Calculated properties

tetragonal Ta3W4 [#139] by DFT-r2SCAN → volume of the conventional unit cell (14 atoms) 233.4 Å³